r2SCAN gives Cs$_{2}$NaFeH$_{6}$ (P$\bar{3}$m1, trigonal) a field gradient Vzz (Cs) of 10.0 ×10²¹ V/m², a field gradient's asymmetry (Cs) of 0.09, a quadrupole coupling size (Cs) of 0.831 MHz, a highest NQR line (Cs) of 0.178 MHz, a field gradient Vzz (Na) of -3.53 ×10²¹ V/m² and a field gradient's asymmetry (Na) of 0.03.
HSE06 gives a melilite-type Y$_{2}$Be$_{2}$GeO$_{7}$(101) slab (BeO (out of BeO$_{2}$) termination above O (out of BeO$_{2}$) and YO, from the bulk band edges) a surface electron affinity of 1.76 eV.
HSE06 predicts that an arsenic vacancy defect (Vac$_\text{As}$) in LiBaAs (P$\bar{6}$m2, hexagonal) (remark: further charges may be stable) has a transition level above valence band (+3/+2) of 0.02 eV, a transition level below conduction band (+3/+2) of 1.20 eV, a transition level above valence band (+2/+1) of 0.69 eV, a transition level below conduction band (+2/+1) of 0.54 eV, a transition level above valence band (+1/0) of 1.22 eV and a transition level below conduction band (+1/0) of 0.00 eV.
r2SCAN gives CrPdPt$_{2}$ (P4/mmm, tetragonal) a width of hyperbolic range of 0.00 eV and a mean interband ε2 from 800 to 2500 nm of 50.
r2SCAN predicts that CuMo$_{6}$Te$_{8}$ (P$\bar{1}$, triclinic) has a formation energy of -0.22 eV/atom.
r2SCAN gives Pt$_{5}$AuZn$_{2}$ (Pbam, orthorhombic) an interband ε2 (0.5 eV) of 97, an interband ε2 (0.75 eV) of 46, an interband ε2 (1 eV) of 33, an interband ε2 (1.25 eV) of 29, an interband ε2 (1.5 eV) of 26 and an interband ε2 (2 eV) of 33.
r2SCAN gives ZnIr2Se4 (Fd-3m) a bulk modulus of 101 GPa.
N12 predicts that Co2NiCu3Sn6 (R-3) (at 12 GPa) has a density of states within about 0.4 eV of the Fermi level of 0.488 states/eV per atom.
r2SCAN+rVV10 gives PdSe2 on PtS2 a binding energy of 15.21 meV/Å², a spacing of 3.204 Å and an interface dipole of -0.122 eV.
r2SCAN gives Hf$_{2}$Ta (P$\bar{3}$m1, trigonal) a volume of 20.6 Å³/atom.
r2SCAN gives Y$_{3}$Ni$_{2}$PdIn$_{3}$ (P$\bar{6}$2m, hexagonal) an electrons per atom (filled shells, Y 4d) of 2.1, a band centre from the Fermi level (filled shells, Y 4d) of -2.00 eV, an electrons per atom (filled shells, Ni 3d) of 8.9, a band centre from the Fermi level (filled shells, Ni 3d) of -1.56 eV, an electrons per atom (filled shells, Pd 4d) of 9.3 and a band centre from the Fermi level (filled shells, Pd 4d) of -3.32 eV.
r2SCAN+rVV10 predicts that cupric fluoborate (Cu(BF$_{4}$)$_{2}$) (C2/m, monoclinic) has an energy above hull of 38 meV/atom, a cohesive energy of 4.85 eV/atom and a density of 3.19 g/cm³.
r2SCAN with spin–orbit coupling predicts that electrons in K2ZnBr4 (P21) has a Seebeck coefficient at 300 K (doping 1e+18 per cm³) of -377 μV/K, a Seebeck coefficient at 300 K (doping 1e+19 per cm³) of -189 μV/K and a Seebeck coefficient at 300 K (doping 1e+20 per cm³) of -57 μV/K.
r2SCAN+rVV10 gives CuTa$_{2}$F$_{12}$ (P$\bar{1}$, triclinic) a gap slope with pressure of -47.3 meV/GPa, a calculated gap slope with log volume of 1.15 eV, a calculated least direct gap slope with log volume of 1.14 eV, a log moment slope with log volume of 0.02 and a hydrostatic bulk modulus of 24.4 GPa.
r2SCAN predicts that TmPdGa (Pnma, orthorhombic) has an absorption of a small sphere in water (400 to 700 nm) of 24 μm²/μm³ and an absorption of a small sphere in water (700 to 1350 nm) of 5.5 μm²/μm³.
r2SCAN with spin–orbit coupling gives CuFeCr4S8 (F-43m) an orbital moments (spins along a, Cu) of 0.010 μB, an orbital moments (spins along a, Fe) of 0.044 μB and an orbital moments (spins along a, Cr) of -0.019 μB.
r2SCAN with spin–orbit coupling gives hole carriers in hilgardite-1A (Ca$_{2}$B$_{5}$O$_{9}$Cl·H$_{2}$O) (P1, triclinic) a Seebeck coefficient at 300 K (doping 1e+18 per cm³) of 737 μV/K, a Seebeck coefficient at 300 K (doping 1e+19 per cm³) of 538 μV/K, a Seebeck coefficient at 300 K (doping 1e+20 per cm³) of 340 μV/K and a Seebeck coefficient at 300 K (doping 1e+21 per cm³) of 142 μV/K.
r2SCAN+rVV10 predicts that C13H14BrCuN3O6 (P-1) has a magnetisation of 0.032 T.
r2SCAN with spin–orbit coupling gives hole carriers in Ba$_{3}$Ge$_{2}$B$_{6}$O$_{16}$ (P$\bar{1}$, triclinic) (remark: The holes are so heavy that they may hop rather than move in bands, which the calculation assumes) a Seebeck coefficient at 900 K (doping 1e+18 per cm³) of 798 μV/K, a Seebeck coefficient at 900 K (doping 1e+19 per cm³) of 599 μV/K, a Seebeck coefficient at 900 K (doping 1e+20 per cm³) of 400 μV/K and a Seebeck coefficient at 900 K (doping 1e+21 per cm³) of 199 μV/K.
LDA gives a neutral Al-on-Sb antisite (site 4 of 4) in GaAl3Sb4 (P3m1) (32-atom cell) a calculated gap between filled and empty levels of 0.000 eV.
r2SCAN predicts that Y$_{2}$MgAl$_{2}$ (Cmmm, orthorhombic) has an elastic constant (C11) of 123 GPa, an elastic constant (C12) of 36.7 GPa, an elastic constant (C13) of 44.2 GPa, an elastic constant (C22) of 101 GPa, an elastic constant (C23) of 36.2 GPa and an elastic constant (C33) of 74.8 GPa.
r2SCAN gives Ba$_{2}$HfO$_{4}$ (I4/mmm, tetragonal) a shear modulus of 62.2 GPa, a Young's modulus of 159 GPa, a Poisson ratio of 0.28, a density of 7.34 g/cm³, a hydrostatic bulk modulus of 119 GPa and a universal anisotropy index of 0.37.
r2SCAN predicts that Ni$_{5}$Ge$_{2}$ (Cccm, orthorhombic) has a density of 9.00 g/cm³.
r2SCAN gives Zr$_{4}$MnCu (I422, tetragonal) a formation energy of -0.05 eV/atom.